{"compound": "Cd4Te2SeS", "space_group": "I-42m", "method": "r²SCAN and r²SCAN+rVV10", "remark": "signs depend on the cell's orientation", "purely electronic Pockels coefficient r41 [pm/V]": -3.35, "purely electronic Pockels coefficient r63 [pm/V]": -3.33}
{"compound": "B1 indium(III) nitride", "method": "AMSET without the carriers' screening of phonons (r²SCAN's bands fitted to HSE06's, with spin-orbit coupling)", "Fröhlich scattering fraction for holes in the impurity-free crystal at 600 K [%]": 86, "AMSET peak σS² along the most favorable axis divided by σS² along the least favorable axis at equal p-type doping and 600 K": 1.0, "peak thermoelectric power factor (PF) for holes along the most favorable axis calculated with AMSET at 600 K [μW/(cm K²)]": 87.7, "AMSET electrical conductivity at 600 K for a hole concentration of 10¹⁹ cm⁻³ [S/cm]": 27, "μ_h (p = 10¹⁹ cm⁻³, 600 K, AMSET) [cm²/Vs]": 17}
{"compound": "Cr2LaSi2C", "space_group": "P4/mmm", "system": "+0.5% uniaxial strain along [001]", "method": "HSE06", "lowest optical phonon frequency at Γ (imaginary shown as negative) [cm-1]": 169.3}
{"compound": "Co3CrTa2", "space_group": "R-3m", "method": "r²SCAN", "magnetization M [μB per atom]": 0.90}